Q: What does r²SCAN with independent particles and r²SCANh's gap, where absorption reaches 1 per μm give for bismuth indate (BiInO3) (Pna21) (gap: own, wavelength: 589, thickness: 500) (remark: by direct transitions alone, 0.14 eV above the indirect gap)?
A: The photon energy at which absorption reaches 1 per μm is 4.33 eV.